{"compound": "CaFeSi2", "space_group": "P21/m", "method": "r²SCAN", "calculated energy gap [eV]": 0.00}
{"compound": "Pu₂Ti₂O₅S₂", "space_group": "I4/mmm, No. 139", "method": "HSE06", "calculated energy gap [eV]": 0.23}
{"compound": "Zr3Au6Fe2Co", "space_group": "C2/m", "system": "on the lattice of Zr3Ir6Fe2Co", "method": "LDA", "calculated energy gap [eV]": 0.00}
{"compound": "Ti₃GaC₂", "space_group": "P6₃/mmc, No. 194", "method": "HSE06", "calculated energy gap [eV]": 0.00}